Simulation summary

[r2SCAN+rVV10] ZnMnGa4Se8 (C2), at 600 K: lattice thermal conductivity (a) = 2.7 W/(m K), lattice thermal conductivity (b) = 3.6 W/(m K), lattice thermal conductivity (c) = 2.5 W/(m K)
[r2SCAN] CaCuP4O12 (C2/c), at 300 K: lattice thermal conductivity (a) = 1.8 W/(m K), lattice thermal conductivity (c) = 1.5 W/(m K)
[r2SCAN] BaMg2(AsO4)2 (R-3), at 600 K: lattice thermal conductivity = 1.9 W/(m K), isotopically pure lattice thermal conductivity = 1.9 W/(m K), lattice thermal conductivity in 100 nm grains = 1.7 W/(m K), lattice thermal diffusivity = 0.66 mm²/s, isochoric heat capacity = 2.89 MJ/(m³ K), heat capacity weighted anharmonic linewidth percent of frequency = 4.9
[r2SCAN] SrSbO2Cl (Cmcm), at 300 K: lattice thermal conductivity (a) = 3.5 W/(m K), lattice thermal conductivity (b) = 1.7 W/(m K), lattice thermal conductivity (c) = 8.7 W/(m K)
[r2SCAN+rVV10] PtSnF6 (C2/m), at 300 K: lattice thermal conductivity (a) = 1.3 W/(m K), lattice thermal conductivity (b) = 3.6 W/(m K), lattice thermal conductivity (c) = 2.9 W/(m K)
[r2SCAN] SrAlGeH (P3m1), at 300 K: lattice thermal conductivity (a) = 9.9 W/(m K), lattice thermal conductivity (b) = 9.9 W/(m K), lattice thermal conductivity (c) = 6.8 W/(m K)
[r2SCAN] AgCuCr4Se8 (F-43m), at 600 K (remark: metallic, and in good metals electrons carry most of the heat; the lattice part leaves out scattering by electrons, so may be too high): lattice thermal conductivity = 2.6 W/(m K), isotopically pure lattice thermal conductivity = 2.6 W/(m K), lattice thermal conductivity in 100 nm grains = 1.8 W/(m K), lattice thermal diffusivity = 1.3 mm²/s, isochoric heat capacity = 1.96 MJ/(m³ K), heat capacity weighted anharmonic linewidth percent of frequency = 2.1
[r2SCAN] BaCuTe2O7 (Ama2), at 300 K: lattice thermal conductivity (a) = 6.5 W/(m K), lattice thermal conductivity (b) = 1.8 W/(m K), lattice thermal conductivity (c) = 4.8 W/(m K)
[r2SCAN+rVV10] PbFCl-type barium fluoroiodide, at 300 K: lattice thermal conductivity (a) = 2.6 W/(m K), lattice thermal conductivity (b) = 2.6 W/(m K), lattice thermal conductivity (c) = 1.4 W/(m K)
[r2SCAN+rVV10] SnSeS (P6_3mc), at 600 K: lattice thermal conductivity (a) = 5.2 W/(m K), lattice thermal conductivity (b) = 5.2 W/(m K), lattice thermal conductivity (c) = 0.73 W/(m K)
[r2SCAN] KNb3O8 (Cmcm), at 300 K: lattice thermal conductivity = 2.8 W/(m K), isotopically pure lattice thermal conductivity = 2.8 W/(m K), lattice thermal conductivity in 100 nm grains = 2.4 W/(m K), lattice thermal diffusivity = 1.3 mm²/s, isochoric heat capacity = 2.10 MJ/(m³ K), heat capacity weighted anharmonic linewidth percent of frequency = 2.8
[r2SCAN+U] NiCrO(PO4) (C2/c), at 300 K: lattice thermal conductivity = 13 W/(m K), isotopically pure lattice thermal conductivity = 13 W/(m K), lattice thermal conductivity in 100 nm grains = 8.3 W/(m K), lattice thermal diffusivity = 5.2 mm²/s, isochoric heat capacity = 2.59 MJ/(m³ K), heat capacity weighted anharmonic linewidth percent of frequency = 1.2